First-principles data

orthorhombic Hf$_{3}$ZnN [Cmcm]; DFT (r2SCAN); unit cell volume (20 atoms): 326.0 Å³
orthorhombic Pb$_{2}$OF$_{2}$ [Cmmm]; DFT (r2SCAN); unit cell volume: 178.0 Å³; number of formula units Z: 2; volume per atom: 17.80 Å³
InGaAlP3 [P3m1]; DFT (PBEsol); unit cell volume: 131.5 Å³; number of formula units Z: 1; volume per atom: 21.92 Å³
tetragonal RuPt$_{2}$ [I4/mmm]; DFT (r2SCAN); unit cell volume (Z = 2): 88.20 Å³
orthorhombic Sb$_{2}$SiO$_{5}$ [Cmc2$_{1}$]; DFT (r2SCAN); unit cell volume: 436.8 Å³; number of atoms in the cell: 32
rhombohedral Tl$_{2}$Sb$_{2}$S [R3m]; r²SCAN+rVV10; unit cell volume (hexagonal axes, Z = 6): 929.4 Å³
trigonal In$_{2}$GaAlN$_{4}$ [P3m1]; DFT (r2SCAN); unit cell volume: 105.5 Å³; number of atoms in the cell: 8
Fe5Ni [P-6m2]; DFT (PBE) (remark: not the ground state; doubtful); unit cell volume: 62.94 Å³; number of formula units Z: 1